| Formula | Symmetry | Functional | Magnetic moment [μB per formula unit] |
|---|---|---|---|
| V3CaO8 | P2_1/m | r²SCAN+U | 0.00 |